Simulation summary

Q: What does r²SCAN give for Zr$_4$SiC$_3$ (P6$_3$/mmc)?
A: The unit cell volume is 234.9 Å³ and the number of formula units Z is 2.

Task: estimate the HSE result for CdCuLaAs$_2$ (P3m1).
Answer: unit cell volume 116.5 Å³ and number of atoms in the cell 5

Q: What does MACE-MPA-0 (machine-learned potential) give for Cd$_7$Gd$_3$ (Cmmm)?
A: The unit cell volume is 494.2 Å³ and the number of atoms in the cell is 20.

Task: estimate the rev-vdW-DF2 result for ZrSe$_3$ (P2$_1$/m).
Answer: unit cell volume 190.8 Å³, number of formula units Z 2 and volume per atom 23.86 Å³

Task: estimate the GGA-PBE result for VOF (Pmn2$_1$).
Answer: unit cell volume 66.90 Å³ and number of formula units Z 2

Q: What does r²SCAN give for Mg$_2$Ca$_2$Sr$_2$AsP$_3$ (Cm)?
A: The unit cell volume (20 atoms) is 505.2 Å³ and the volume per atom is 25.26 Å³.

Task: estimate the GGA-PBEsol result for Al$_2$Co$_3$FeMoHf (Pmm2).
Answer: unit cell volume 102.2 Å³ and number of atoms in the cell 8

Task: estimate the r2SCAN+rVV10 result for CaZrV2O8 (I-4m2).
Answer: unit cell volume 299.3 Å³ and number of atoms in the cell 24

Task: estimate the r²SCAN result for Sn$_2$NiZnY (I$\bar{4}$m2).
Answer: unit cell volume 205.3 Å³ and number of atoms in the cell 10

Q: What does r2SCAN+D3(BJ) give for scheelite WSrO$_4$?
A: The unit cell volume (24 atoms) is 347.4 Å³ and the volume per atom is 14.47 Å³.

Q: What does PBE+D3(BJ) give for PtTiSe$_4$ (P2/m)?
A: The unit cell volume (6 atoms) is 124.3 Å³.

Q: What does PET-OMAD-S (machine-learned potential) give for GaSc$_2$YN$_4$ (I4/mmm)?
A: The unit cell volume (Z = 2) is 186.5 Å³.